Computed values

When tetragonal Mn2AlSi (space group P4/mmm, #123) is calculated with PET-OMat-S (machine-learned potential), the volume of the conventional unit cell is 47.59 Å³ and the number of atoms in the cell is 4.

When cubic Rb2NaFeBr6 (space group Fm-3m, #225) is calculated with HSE06 (remark: not the ground state), the volume of the conventional unit cell (40 atoms) is 1293 Å³.

We ran PET-OMAD-S (machine-learned potential) on monoclinic La4BiAs2Te (space group P2/m, #10) and found that its volume of the conventional unit cell (Z = 1) is 252.1 Å³ and its volume per atom is 31.51 Å³.

We ran r2SCAN on Ta2NbN5 (space group Cmcm) and found that its volume of the conventional unit cell is 409.6 Å³ and its number of formula units Z is 4.